First-principles data

DFT (r2SCAN) run on tetragonal Co3Pt5 (P4/mmm) finished: mean imaginary part of the interband dielectric function from 800 to 2500 nm = 49
r2SCAN+U run on triclinic Cs2Co3ScF12 (P-1) finished: mean Bader charge on cesium atoms = 0.95 e, mean Bader charge on cobalt atoms = 1.71 e, mean Bader charge on scandium atoms = 2.25 e, mean Bader charge on fluorine atoms = -0.77 e
r2SCAN with HSE06 band edges run on AgCd2AlS4 (I-42m), interstitial H, in the growth that favours it most finished: defect formation energy at the valence band maximum (q = +1) = -0.01 eV, defect formation energy at the valence band maximum (q = -1) = 4.04 eV
r2SCAN+U+rVV10 run on NH4WCl6 (C2/c) finished: number of electrons in occupied 3p states per Cl atom = 5.4, VBM-referenced center of mass of the occupied Cl 3p partial DOS = -2.48 eV
r2SCAN+U shifted to the HSE06 gap run on trigonal BaFeTeO6 (P312) finished: computed absorption edge offset above E_g = 0.10 eV, photon energy at which the direct absorption coefficient reaches 10 μm⁻¹ = 1.78 eV, limiting efficiency of a 0.5-micrometre-thick solar cell based on the direct absorption spectrum = 23.4 %
DFT (r2SCAN) run on monoclinic ScHfPd3 (C2/m) finished: real dielectric function ε_1(633 nm) = 1.6, imaginary part of the dielectric constant at a wavelength of 633 nm = 13
DFT-PBEsol run on trigonal VWCN (P3m1), uniaxially strained by +0.8% along [11-20] finished: mean atomic volume = 9.5 Å^3/atom
DFT (r2SCAN) run on hexagonal Sr3V2O3S4 (P6_3) finished: m_e* = 5.90 m_e
r2SCAN+rVV10 run on 6H-cadmium iodide (P-3m1) finished: number of electrons in occupied 4d states per Cd atom = 10, VBM-referenced center of mass of the occupied Cd 4d partial DOS = -7.71 eV, number of electrons in occupied 5p states per I atom = 5.5, VBM-referenced center of mass of the occupied I 5p partial DOS = -1.47 eV
hybrid DFT (HSE06) run on zircon-type hafnium silicate, N–Y complex (N_O–Y_Hf) (remark: shallow levels aren't counted) finished: lower limit of the stable charge-state range = -2 e
HSEsol run on defect chalcopyrite zinc gallium telluride finished: clamped-ion dielectric permittivity ε(∞) = 8.66, min ω_opt(Γ) = 61 1/cm, max. Gamma-point phonon frequency (incl. LO/TO splitting) = 232 1/cm
rev-vdW-DF2 run on orthorhombic Bi2S2Te (Immm) finished: mean atomic volume = 33.9 Å^3/atom